Calculated properties

Calculations on Mo2Tc (P42/mmc) with r2SCAN with the coupling to phonons yield a Sommerfeld coefficient γ in r2SCAN of 13.58 mJ/(mol K²).
Calculations on PmPt2B2C (I4/mmm) with r2SCAN with the coupling to phonons yield a Sommerfeld coefficient γ in r2SCAN of 4.24 mJ/(mol K²).
With r2SCAN with the coupling to phonons, we obtain for LaNiCuGe2 (P4/nmm) a Sommerfeld coefficient γ in r2SCAN of 6.22 mJ/(mol K²).
With r2SCAN with the coupling to phonons, we obtain for SrCaCd4 (P6/mmm) a Sommerfeld coefficient γ in r2SCAN of 13.82 mJ/(mol K²).